First-principles data

Ba2PdPt4Ga3 [P-4m2] was studied in DFT (r2SCAN), where its cell volume V (Z = 1) equals 208.8 Å³. Sr3Hf2SnO9 [P4/mmm] was studied in DFT (PBE), where its cell volume V equals 211.3 Å³ and its number of atoms in the cell equals 15. Within PET-OMat-S (machine-learned potential), ordered Cd0.75Hg0.25S [R3m] is found to have a volume of the conventional unit cell (hexagonal axes) of 632.3 Å³ and a number of atoms in the cell of 24. AuTaF6 [P4_2/mcm] was studied in DFT (PBEsol), where its volume of the conventional unit cell equals 240.8 Å³ and its number of formula units Z equals 2. Ag2MnAsSe4 [I-4] was studied in r2SCAN+rVV10, where its volume of the unit cell equals 409.6 Å³ and its number of formula units Z equals 2. Os3O6Br4 [Pmmm] was studied in r2SCAN+rVV10, where its unit-cell volume (Z = 1) equals 237.9 Å³. WS3 [P6/mmm] was studied in GFN1-xTB (tight binding), where its conventional cell volume equals 331.6 Å³ and its number of atoms in the cell equals 12. Within r2SCAN+rVV10, Pd3VTe4 [R3m] is found to have a cell volume (hexagonal axes) of 635.8 Å³ and a number of atoms in the cell of 24. Within PBE0, zincospiroffite (Zn2Te3O8) is found to have a conventional cell volume of 786.2 Å³ and a number of formula units Z of 4. Within DFT (PBEsol), Ge4SSeTe2 [C2/m] is found to have a unit cell volume of 364.4 Å³ and a number of formula units Z of 2. NiIn2GeO6 [P2_1/c] was studied in r2SCAN+U, where its cell volume V equals 209.6 Å³, its number of atoms in the cell equals 20 and its volume per atom equals 10.48 Å³. Within DFT (r2SCAN), ZrNb3C3 [R3m] is found to have a volume of the unit cell (hexagonal axes) of 273.2 Å³ and a number of atoms in the cell of 21. BaCaZn2Ge2 [P-3m1] was studied in PET-OMAD-S (machine-learned potential), where its cell volume V equals 141.2 Å³ and its number of formula units Z equals 1. GeSi5 [P3m1] was studied in PET-OMAD-S (machine-learned potential), where its unit cell volume equals 122.5 Å³ and its number of formula units Z equals 1. PrRe2B6 [Immm] was studied in DFT (PBE), where its cell volume equals 188.3 Å³ and its number of atoms in the cell equals 18. Ba24Sr11CaO36 [Pmm2] was studied in r2SCAN0, where its conventional cell volume (72 atoms) equals 1407 Å³ and its volume per atom equals 19.54 Å³. Within DFT (r2SCAN), La7B [C2/m] is found to have a volume of the conventional unit cell (Z = 16) of 4379 Å³. LaYSi2O7 [C2] was studied in BEEF-vdW, where its conventional cell volume equals 310.9 Å³, its number of formula units Z equals 2 and its volume per atom equals 14.13 Å³. CaHgF3 [R3c] was studied in PET-MAD-S 1.6 (machine-learned potential), where its unit-cell volume (hexagonal axes, 30 atoms) equals 495.5 Å³ and its volume per atom equals 16.52 Å³. Ti4TaP5 [P-6m2] was studied in DFT (r2SCAN), where its conventional cell volume equals 155.5 Å³ and its number of formula units Z equals 1. Within DFT-LDA, VRuSi [F-43m] is found to have a conventional cell volume of 177.2 Å³ and a number of atoms in the cell of 12. Within DFT (PBEsol), CsCl-type YZn is found to have a unit cell volume of 43.67 Å³ and a number of atoms in the cell of 2. Within DFT (PBEsol), VZnGa2 [I-4m2] is found to have a unit cell volume of 112.6 Å³ and a number of atoms in the cell of 8. AgInTe2 [P-4m2] was studied in DFT (PBE), where its unit cell volume (Z = 1) equals 138.9 Å³.